compound & space group & method & result \\
\hline
Bi8Se3 & R-3m, #166 & r2SCAN+rVV10 & E_above_hull 7 meV atom⁻¹; E_coh 2.78 eV per atom; density of states at the Fermi level 0.06 per eV per atom; γ_bare 1.5 mJ/(mol K²); mass per unit volume 8.91 g/cc; ΔH_f (incl. SOC) -0.161 eV per atom \\
FeIrSrB2 & I-4m2, #119 & PBEsol+DMFT & Sommerfeld coefficient γ 15.510 mJ/(mol K²) \\
HfRuTaO7 & P21/c & PET-OMat, harmonic, on a structure that the potential relaxed and DFT didn't & first phononic band gap edge ratio from a machine-learned interatomic potential (upper/lower, 1 when there is no gap) 1; E_ZP (ML potential) 67.4 meV atom⁻¹; vibrational contribution to the entropy at T = 298 K (ML potential) 190 J/(mol K) \\
BaAuAs & P-6m2 & r2SCAN+rVV10 & E_above_hull 14 meV atom⁻¹; E_coh 4.10 eV per atom; density of states at the Fermi level 0.05 per eV per atom; γ_bare 0.36 mJ/(mol K²); mass per unit volume 8.37 g/cc; ΔH_f (incl. SOC) -1.070 eV per atom \\